| Formula | Symmetry | System | Theory | Remark | Result |
|---|---|---|---|---|---|
| La4CS3 | P2/c, no. 13 | - | r2SCAN meta-GGA | - | absorption cross section per particle volume (C_abs/V) for a small sphere immersed in water, 400 to 700 nm 14 μm²/μm³; absorption cross section per particle volume (C_abs/V) for a small sphere immersed in water, 700 to 1350 nm 23 μm²/μm³ |
| AlB2-type YB2 | P6/mmm | (21-31) surface | r2SCAN meta-GGA | - | specific surface energy 1.98 J/m² |
| magnesium cobalt antimonide MgCoSb | R-3m, no. 166 | - | r2SCAN meta-GGA | - | largest sphere-integrated spin magnetisation 1.12 μB |
| Cd-La-Au-Zn compound CdLaAu2Zn2 | P-3m1, no. 164 | - | HSE06 hybrid DFT | - | N(E) within ~0.2 eV of E_F 0.437 states/eV per atom |
| K2TlRhBr6 | R-3 | - | HSE06 hybrid DFT | - | computed direct band gap 2.33 eV; bandgap calculated with spin–orbit coupling (SOC) 2.18 eV; computed SOC-corrected minimum direct gap 2.23 eV |
| Cr-Rh-In compound CrRh6In5 | Cmmm, no. 65 | - | r2SCAN meta-GGA | - | Cr 3d projected DOS at the Fermi level (states/eV per Cr atom) 1.18; Rh 4d projected DOS at the Fermi level (states/eV per Rh atom) 0.44; In 5s projected DOS at the Fermi level (states/eV per In atom) 0.013; In 5p projected DOS at the Fermi level (states/eV per In atom) 0.13 |
| Fe-Pt-Pd compound FePt2Pd6 | C2/m, no. 12 | - | HSE06 hybrid DFT | - | N(E) within ~0.2 eV of E_F 0.484 states/eV per atom; spin polarization around the Fermi energy -50.23 %; maximum local spin moment 3.826 μB |
| Tl2ReBr4Cl2 | C2/m, no. 12 | - | r2SCAN+rVV10 | - | average Tl Bader charge 0.75 e; average Re Bader charge 1.59 e; average Br Bader charge -0.49 e; average Cl Bader charge -0.58 e |
| lanthanum selenide La2Se5 | Cmcm, no. 63 | - | r2SCAN+rVV10 | - | wavelength of the reflectance dip 460 nm; R at the reflectance dip 18 % |
| chalcopyrite AgAlSe2 | I-42d | - | r2SCAN+rVV10 | - | magnetic moment per atom 0.00 Bohr magnetons per atom |
| calcium neptunium fluoride CaNpF6 | Fm-3m, no. 225 | - | r2SCAN meta-GGA | - | volume per atom 21.6 Å³ per atom |
| ScTiZnGa | F-43m | - | r2SCAN with spin–orbit coupling | - | μ_orb of Ti (spins ∥ a) -0.019 μB |
| chalcopyrite MgGeAs2(001) with a tetragonal MgSiAs2(001) overlayer, fit 2 | - | - | r2SCAN+rVV10 with HSE06 band edges | not checked against measurements | valence-band edge of MgSiAs2 above that of MgGeAs2 -0.21 eV; conduction-band edge of MgSiAs2 above that of MgGeAs2 0.04 eV |
| strontium phosphide SrP2 | P21/c, no. 14 | - | r2SCAN meta-GGA | - | Fröhlich α (electrons) 1.04; stabilisation energy of the electron polaron 24 meV; polaronic electron mass 0.66 m₀; Fröhlich coupling constant α for holes 1.13; E_bind of the hole polaron 26 meV; hole effective mass including the polaron correction 0.86 m₀ |
| Hf-Re-Fe compound Hf2Re3Fe | R-3m, no. 166 | - | SevenNet-l3i5 (machine-learned potential) | - | volume per atom 16.5 Å³ per atom |
| TaGa2Al3 | P-4m2 | on the lattice of HfGa2Al3 | SevenNet-0 (machine-learned potential) | without LO-TO splitting | ω_max(Γ) 275 1/cm |
| enargite-type Cu3PS4 | - | As substituting for S, site 4b at 0.24 0.67 0.62, in the growth that favours it most | r2SCAN with HSE06 band edges | - | E_form (E_F at midgap) 0.76 eV |
| Bi2AsTe | R-3m, no. 166 | neutral He interstitial, 32-atom cell, from the pure elements | rMS-RPBEl | doubtful: it includes the strain energy of another functional's geometry | formation energy E_f 1.15 eV |
| tetragonal ZrSiS(001)/tetragonal Ba2SnO4(001) junction | - | - | r2SCAN+rVV10 | - | shortest nearest-neighbor distance across the interface 3.25 Å; interfacial dipole shift 1.05 eV |
| 2H-MoSe2 | - | Se-on-Mo antisite | r2SCAN+rVV10 with HSE06 band edges | further charges may be stable; The perfect crystal gains by a distortion that a defect or a carrier set off in another calculation, so it is probably unstable at 0 K, and these numbers are for the undistorted form | zero-phonon line (ZPL) for hole capture at q = -1 0.74 eV; lattice relaxation energy for hole capture by the -1 charge state 0.03 eV; luminescence peak if a centre of charge -1 captures a hole radiatively 0.71 eV; PL FWHM (300 K, hole capture, initial charge -1) 0.09 eV |
| C3H8CuN2O4 | P21/c, no. 14 | - | HSE06 hybrid DFT | - | largest sphere-integrated Cu moment magnitude 0.72 μB |
| Ti-Nb-Rh-Al compound TiNbRh4Al2 | Pmm2, no. 25 | - | r2SCAN meta-GGA | - | electrical resistivity at 300 K 101.0 uOhm cm |
| Sc-Nb-Rh compound Sc2NbRh5 | Pbam, no. 55 | - | r2SCAN meta-GGA | - | volume per atom 15.6 Å³ per atom |
| BiGaO2S | P4mm, no. 99 | - | DFT (PBEsol) | - | average electron effective mass 0.29 m₀ |
| Au3TaTe4 | P-43m | - | r2SCAN+rVV10 and r2SCAN | - | maximum longitudinal piezoelectric modulus e 0.18 C/m2; effective d_33 along the optimum direction 5.3 pC/N; highest shear-mode piezoelectric charge coefficient 9.2 pC/N; abs(d_h) 0.0 pC/N; maximum longitudinal g coefficient 55.6 mV m/N; highest electromechanical coupling constant K² (thickness mode) 0.6 % |
| ScAlPAs | R3m, no. 160 | -0.5% biaxial strain in the (11-20) plane | DFT (PBEsol) | - | minimum optical phonon frequency ω_min at the Γ point (imaginary modes negative) 17.59 1/cm; relative permittivity ε_r (electronic contribution, averaged over directions) 9.383; long-wavelength refractive index n_∞ averaged over polarisation directions 3.063 |
| barium zinc antimonide Ba2ZnSb2 | Ibam, no. 72 | - | r2SCAN+rVV10 | - | size of the Zn NMR quadrupolar coupling C_Q 1.63 MHz; highest ν_NQR(Zn) 0.484 MHz; main component V_zz of the EFG tensor at Sb -14.9 ×10²¹ V/m²; Sb-site field-gradient asymmetry parameter 0.13; size of the Sb NMR quadrupolar coupling C_Q 195 MHz; highest ν_NQR(Sb) 58.4 MHz |
| titanium vanadium nitride TiVN2 | C2/c, no. 15 | - | r2SCAN meta-GGA | - | bulk modulus 271 GPa |
| indium osmium oxide InOsO4 | I41md, no. 109 | - | HSE06 hybrid DFT | - | computed direct band gap 1.68 eV |
| C15H15Hf | P63/m, no. 176 | - | r2SCAN+rVV10 | - | average electron effective mass 4.60 m₀ |
| Sr2TaVO6 | I4/m | - | r2SCAN+U | - | C11 309 GPa; C12 96.5 GPa; C13 107 GPa; C33 319 GPa; C44 78.7 GPa; C66 129 GPa |
| Cu2Ga2SeS3 | C2 | - | r2SCAN meta-GGA | - | ΔH_f -0.67 eV atom⁻¹ |